Computed values

DFT-LDA predicts that tetragonal Ca₂MgNP (space group P4/mmm) has an atomic volume of 17.9 Å³/atom.